First-principles data

When CaPu(PO4)2 (space group C2/m) is calculated with r²SCAN+U, the magnitude of the spin contribution to the plutonium magnetic moment in the presence of SOC is 3.41 μB and the total spin magnetization with SOC is 3.85 μB per formula unit. When RbCrI3 (space group C2/c) is calculated with r²SCAN+U+rVV10, the magnitude of the spin contribution to the chromium magnetic moment in the presence of SOC is 3.73 μB. We ran r²SCAN+rVV10 on CrSe₄Te (space group P2/m) and found that its magnitude of the spin contribution to the chromium magnetic moment in the presence of SOC is 2.73 μB, its magnitude of the spin contribution to the selenium magnetic moment in the presence of SOC is 0.15 μB and its total spin magnetization with SOC is 2.19 μB per formula unit. We ran DFT-r2SCAN on MoPd₆Pt (space group Amm2) and found that its magnitude of the spin contribution to the molybdenum magnetic moment in the presence of SOC is 0.37 μB and its total spin magnetization with SOC is 0.53 μB per formula unit. When Ac₂CoO₆Tl (space group P4mm) is calculated with r²SCAN+U, the magnitude of the spin contribution to the cobalt magnetic moment in the presence of SOC is 2.81 μB. We ran r²SCAN+rVV10 on MnSb₂Te₆Tl₃ (space group C2/m) and found that its magnitude of the spin contribution to the manganese magnetic moment in the presence of SOC is 4.32 μB and its total spin magnetization with SOC is 4.28 μB per formula unit. We ran r²SCAN+rVV10 on AuSnF6 (space group P-1) and found that its magnitude of the spin contribution to the gold magnetic moment in the presence of SOC is 0.58 μB. We ran r²SCAN+U on Fr2Np(AsO4)2 (space group I41/amd) and found that its magnitude of the spin contribution to the neptunium magnetic moment in the presence of SOC is 2.57 μB and its total spin magnetization with SOC is 2.87 μB per formula unit. When Ba₂MnS₆Ta (space group Fm3̄m) is calculated with DFT-r2SCAN, the magnitude of the spin contribution to the manganese magnetic moment in the presence of SOC is 3.83 μB. When Br₈H₂NaPu (space group P1̄) is calculated with r²SCAN+rVV10, the magnitude of the spin contribution to the plutonium magnetic moment in the presence of SOC is 3.23 μB. We ran DFT-r2SCAN on KGdTe2O8 (space group Cmcm) and found that its magnitude of the spin contribution to the gadolinium magnetic moment in the presence of SOC is 6.83 μB and its total spin magnetization with SOC is 6.97 μB per formula unit. When CCo₂Sc₂Sn₂ (space group C2/m) is calculated with DFT-r2SCAN, the magnitude of the spin contribution to the cobalt magnetic moment in the presence of SOC is 0.75 μB.